Calculated properties

With Meep, on r2SCAN+D4, we obtain for Hf2Zr2C3Cl2 (space group P-3m1) (gap: HSE06) a mask ΔBF between two pitches of 8.1 nm and an image contrast of the mask's dense lines of 99.8 %. Calculations on Zr₃NiRhPtAl₃ (space group #174) with r²SCAN yield an unscreened Drude plasma energy of 3.21 eV, a lowest principal unscreened plasma frequency of 1.17 eV, an energy of the lowest plasmon mode of 16.63 eV, a solar energy absorption of an opaque layer of 43 %, a luminous transmittance T_lum for a 10 nm thin film of 17 % and a spectral width of the hyperbolic regime of 0.46 eV. With r2SCAN+rVV10 with HSE06 band edges, we obtain for the rhombohedral RbTmO₂(101̄1)/tetragonal copper gallium diselenide (110) heterointerface (remark: 4f levels left out) an Ev(film) - Ev(substrate) of -1.80 eV and an Ec(film) - Ec(substrate) of 1.95 eV. Calculations on MnPtS₄ (space group #12) with r2SCAN+rVV10 yield a stiffness coefficient c46 of -22.8 GPa. With r²SCAN, we obtain for TlGd(PO4)2 (space group I-4m2) a hole eff. mass (ab plane) of 2.8 m_e and a mh* (∥ c) of 10 m_e. Experiment gives MoF5 (C2/m) a formation enthalpy of -1385 kJ/mol. With r2SCAN+U+rVV10, we obtain for MoF₅ (space group #12) a formation enthalpy of -2.62 eV/atom. Calculations on GaAl₂N₃ (space group #8) with r2SCAN+rVV10 yield a mean atomic volume of 10.7 Å3/atom. Calculations on MnFe2Sb2(PO4)6 (space group R-3) (at 300 K) with r2SCAN+U yield a κL of 1.2 W/(m K), an isotopically pure lattice thermal conductivity of 1.2 W/(m K), a lattice thermal conductivity of a polycrystal with 100 nm grains of 1.2 W/(m K), a phonon thermal diffusivity Dph of 0.56 mm²/s and an isochoric heat capacity Cv of 2.14 MJ/(m³ K). With vdW-DF-cx, we obtain for Ga₃W₂Se₇ (space group #174) a density ρ of 6.68 g/cm3 and an E_hull (compound itself excluded from the hull) of 14 meV/atom. With r²SCAN, we obtain for Rh₂PdZn₄ (space group #139) an unscreened plasma frequency of 4.26 eV, a r.m.s. Fermi speed of 8.30 ×10⁵ m/s, a ρ0 × λ of 22.8 ×10⁻¹⁶ Ω m², a minimum plasma frequency of 3.64 eV, a highest plasma frequency ωp in any direction of 4.53 eV and a resistivity–mean free path product along the best axis of 20.4 ×10⁻¹⁶ Ω m². With r²SCAN, we obtain for PrP₅ (space group #11) a phonon free energy Fph(50 K) of 49 meV/atom, a phonon free energy Fph(100 K) of 46 meV/atom, a phonon free energy Fph(200 K) of 33 meV/atom, a phonon free energy Fph(298 K) of 11 meV/atom, a phonon free energy Fph(600 K) of -96 meV/atom and a phonon free energy Fph(1000 K) of -296 meV/atom. With r²SCAN, we obtain for NbRh₅ (space group #65) an interband part of Im ε(ω) at a photon energy of 3 eV of 27 and an interband part of Im ε(ω) at a photon energy of 5 eV of 6.7.